{"formula": "W2Na3O7", "sg": "P2_1/c", "xc": "r2SCAN+rVV10", "width of the clear window above the lowest plasmon [eV]": 1.92, "width of the hyperbolic range of photon energy [eV]": 0.73, "chroma C*": 21, "lightness L*": 25, "redness a*": -4, "yellowness b*": -21}
{"formula": "NaB6C", "sg": "Amm2", "xc": "AM05", "remark": "doubtful: it includes the strain energy of another functional's geometry", "formation energy [eV/atom]": -0.1}
{"formula": "YFeGa4", "sg": "P21/m", "xc": "DFT-r2SCAN", "field gradient Vzz (Y) [×10²¹ V/m²]": -2.34, "field gradient's asymmetry (Y)": 0.74, "field gradient Vzz (Fe) [×10²¹ V/m²]": -3.84, "field gradient's asymmetry (Fe)": 0.79}
{"formula": "ZrHgSe2", "sg": "R-3m", "xc": "r2SCAN+rVV10 shifted to the HSE06 gap", "computed onset above band gap [eV]": 0.01, "onset of direct absorption at 10 per μm [eV]": 1.57, "direct absorption at 589 nm [per μm]": 33, "efficiency of an ideal solar cell 0.5 μm thick by direct absorption [%]": 17.4}